[r2SCAN+rVV10] InGeSiP (R3m): net moment = 0.00 μB/formula unit
[DFT (LDA)] Mn3Pt5 (#123) (remark: not the ground state): net moment = 12.00 μB/formula unit
[DFT (LDA)] Sc5Pd4Pt5ZnSn4 (#82): net moment = 0.00 μB/formula unit
[DFT-PBEsol] MnCoSb4 (#10) (remark: another spin order may be lower): net moment = 1.85 μB/formula unit
[DFT-r2SCAN] Ti4Ta9V5Ge6C12 (#156): net moment = 0.00 μB/formula unit
[r2SCANh] MnMoS4Cl (P4/nmm): net moment = 0.00 μB/formula unit
[DFT-r2SCAN] SrMo2O7 (#40): net moment = 0.00 μB/formula unit
[r2SCAN+rVV10] SrCo2Ge2 (#139) (remark: the magnetic order is undecided): net moment = 0.00 μB/formula unit
[DFT-r2SCAN] Nb3Os2CuSn3 (#9): net moment = 0.00 μB/formula unit
[AM05] UCo2Ni2Pb (#44): net moment = 0.00 μB/formula unit
[r2SCAN+rVV10] Cr3O5 (#63): net moment = 8.0 μB/formula unit
[DFT-PBEsol] SnP3 (tin triphosphide) (#166): net moment = 0.00 μB/formula unit
[DFT-PBE] KCr3Se3S2 (#12): net moment = 0.00 μB/formula unit
[r2SCAN+rVV10] RuNbO5 (P2/c): net moment = 0.00 μB/formula unit
[DFT-r2SCAN] G-phase Nb6Ni16Si7: net moment = 0.00 μB/formula unit
[DFT-r2SCAN] Mn2Ga2AlIn (#38) (remark: another spin order may be lower): net moment = 4.69 μB/formula unit
[r2SCAN+rVV10] SbSiTe3 (#148): net moment = 0.00 μB/formula unit
[revTPSS] CoNi3Mn4 (Im-3m): net moment = 18.25 μB/formula unit
[vdW-DF-C09] KFeO3 (#221): net moment = 3.99 μB/formula unit
[r2SCAN+rVV10] AgIn3Sb2Te2 (P-4m2): net moment = 0.00 μB/formula unit
[DFT-r2SCAN] LaPO (#11): net moment = 0.00 μB/formula unit
[DFT-r2SCAN] Y5Si4 (#62) (remark: the magnetic order is undecided): net moment = 2.35 μB/formula unit
[r2SCAN+U] Li2FeF6 (#136): net moment = 0.00 μB/formula unit
[DFT-r2SCAN] Zn4Sb2O9 (#165): net moment = 0.00 μB/formula unit
[r2SCAN+rVV10] RbCrI3 (#2): net moment = 0.00 μB/formula unit
[r2SCAN+U] AgCuF5 (#2): net moment = 0.00 μB/formula unit
[DFT-r2SCAN] IrSiAs (#31): net moment = 0.00 μB/formula unit
[DFT-r2SCAN] TaN (I41md): net moment = 0.00 μB/formula unit
[DFT-r2SCAN] Y3GaO6 (#36): net moment = 0.00 μB/formula unit
[r2SCAN+rVV10] ZnBeO2 (#33): net moment = 0.00 μB/formula unit
[DFT-r2SCAN] Hf2SiN4 (#227): net moment = 0.00 μB/formula unit
[DFT-r2SCAN] ScNbSb (I4/mmm): net moment = 0.00 μB/formula unit